Computed values

FeOI [Pmmn] was studied in r2SCAN+rVV10, where its density ρ equals 5.40 g/cm³, its E_hull (compound itself excluded from the hull) equals 62 meV atom⁻¹ and its E_coh equals 4.10 eV atom⁻¹.
ZnGa2 [Fm-3m] was studied in PBEsol, where its density ρ equals 6.372 g/cm³, its average nearest-neighbor distance equals 2.588 Å, its lattice parameter a equals 5.977 Å and its average nearest-neighbor distance at the 8-coordinate Zn site equals 2.588 Å.